Simulation summary

CrB-type NbB [Cmcm], +2.25% biaxial strain in the (001) plane; PET-MAD-S 1.6 (machine-learned potential); energy relative to the unstrained cell 19.50 meV/atom; mean in-plane stress, positive in tension 11.77 GPa
PuGe [Pnma], +1.5% biaxial strain in the (100) plane, other dimensions held; GGA-PBEsol (remark: doubtful); energy relative to the unstrained cell 4.894 meV/atom